BaSr3Zn4In4 (space group Pm, #6); GGA-PBEsol; cell volume V: 315.0 Å³; number of atoms in the cell: 12
Ni4Cu4AlIn5 (space group Amm2, #38); GGA-PBEsol; cell volume V (28 atoms): 403.2 Å³
Ta7Si (space group P4/mmm, #123); r²SCAN; cell volume V: 558.4 Å³; number of atoms in the cell: 32
C15 TaV2; RPBE; cell volume V (24 atoms): 371.8 Å³; volume per atom: 15.49 Å³
In2Ga4AlP7 (space group Imm2); GFN1-xTB (tight binding); cell volume V: 646.6 Å³; number of formula units Z: 2; volume per atom: 23.09 Å³
Mg2LaS3 (space group P-3m1, #164); PET-OMat-S (machine-learned potential); cell volume V: 122.6 Å³; number of formula units Z: 1
NaHf5Ti2Si7Te7 (space group Cc, #9); r²SCAN; cell volume V: 2145 Å³; number of formula units Z: 4
SrAl2B2O7 (space group R32, #155); GGA-PBEsol; cell volume V (hexagonal axes): 503.1 Å³; number of atoms in the cell: 36
VCl2I2 (space group Cmmm); rev-vdW-DF2; cell volume V: 281.7 Å³; number of formula units Z: 2
HoCu2Ge2 (space group I4/mmm, #139); r²SCAN; cell volume V (10 atoms): 164.7 Å³
La2ZrTaGe2 (space group Immm, #71); optB88-vdW; cell volume V (Z = 2): 293.2 Å³
Li2MgSi (space group F-43m, #216); PBEsol0; cell volume V: 250.9 Å³; number of formula units Z: 4
Y3Be2P4N11 (space group P4bm, #100); PBE0; cell volume V (Z = 2): 436.0 Å³
Hg3TaW2S6 (space group Pmc2_1, #26); r2SCAN+rVV10; cell volume V (24 atoms): 493.9 Å³
In2SbCl (space group P-6m2); LDA; cell volume V (8 atoms): 228.5 Å³; volume per atom: 28.56 Å³
LiPdH (space group P4/mmm); vdW-DF-cx; cell volume V (3 atoms): 29.67 Å³
PbSnO2Se (space group I4mm, #107); GGA-PBE; cell volume V: 189.8 Å³; number of atoms in the cell: 10; volume per atom: 18.98 Å³
Ti2SiGe (space group P2/m); r2SCAN+SOC; cell volume V: 60.80 Å³; number of formula units Z: 1
wurtzite CdO (space group P63mc); SCAN+rVV10; cell volume V (4 atoms): 64.90 Å³
NbWS4 (space group Cm); PBE+D3(BJ); cell volume V (Z = 2): 213.2 Å³; volume per atom: 17.77 Å³
Zr2Hf4C5N (space group C2, #5); MACE-MPA-0 (machine-learned potential); cell volume V: 301.9 Å³; number of atoms in the cell: 24
CaGd4O7 (space group C2/m, #12); r²SCAN; cell volume V: 346.6 Å³; number of formula units Z: 2
RbInBr4 (space group P2_1/c, #14); PET-OMat-S+D3(BJ) (machine-learned potential); cell volume V: 413.2 Å³; number of formula units Z: 2; volume per atom: 34.43 Å³
L21 NbRu2Al; AM05; cell volume V (Z = 4): 228.9 Å³; volume per atom: 14.31 Å³
Li2ZnBr4 (space group Pmn21); r2SCAN+rVV10; cell volume V: 372.0 Å³; number of formula units Z: 2
Na2Ga2As2O (space group R3m, #160); r²SCAN; cell volume V (hexagonal axes): 822.4 Å³; number of formula units Z: 6; volume per atom: 19.58 Å³
BaSrHfS4 (space group I4mm, #107); GGA-PBEsol; cell volume V (14 atoms): 362.2 Å³
Cu4Zr2Se3S3 (space group Cm, #8); HISS; cell volume V: 490.6 Å³; number of formula units Z: 2
LaNiBN (space group P4/nmm, #129); PET-OMat-S (machine-learned potential); cell volume V (8 atoms): 104.4 Å³
NbRhGe (space group F-43m, #216); WC; cell volume V: 207.5 Å³; number of atoms in the cell: 12
Co2NiSi3P6 (space group C2); LDA; cell volume V: 386.7 Å³; number of formula units Z: 2
Li3SbSe3S (space group Cm, #8); GGA-PBEsol; cell volume V: 380.9 Å³; number of formula units Z: 2